Crystal	Space group	Method	Result
ZrVGe4	F222	GGA-PBEsol	unit-cell volume 384.7 Å³; number of atoms in the cell 24; volume per atom 16.03 Å³
α-GeTe	R3m	r²SCAN	unit cell volume (hexagonal axes, Z = 3) 165.8 Å³; volume per atom 27.64 Å³
ZrFe3Ge2	P6_3/mmc	r²SCAN	volume of the conventional unit cell 175.1 Å³; number of formula units Z 2
Mg2InGaI6	P21/m	r2SCAN+rVV10	unit cell volume 696.4 Å³; number of formula units Z 2
LuTaO4 (lutetium tantalate)	P2_1/c	SevenNet-0 (machine-learned potential)	unit cell volume (Z = 4) 300.4 Å³
Bi3In3Se8	R-3m	r2SCAN+rVV10	unit cell volume (hexagonal axes) 1257 Å³; number of atoms in the cell 42
BaCI	P2_1/c	rev-vdW-DF2	conventional cell volume (Z = 4) 431.4 Å³
Sc3BBi	Pm-3m	r²SCAN	volume of the unit cell (Z = 1) 102.2 Å³; volume per atom 20.43 Å³
CaMgO2 (calcium magnesium oxide)	P4/nmm	HSE06	unit cell volume 101.5 Å³; number of formula units Z 2
CdTe (cadmium telluride)	-	GGA-PBE	cell volume 290.3 Å³; number of atoms in the cell 8
Zr6Co16Zn7	Fm-3m	r²SCAN	cell volume (116 atoms) 1583 Å³
Na3MoO3N	Pmn2_1	r²SCAN	volume of the conventional unit cell 252.5 Å³; number of formula units Z 2; volume per atom 15.78 Å³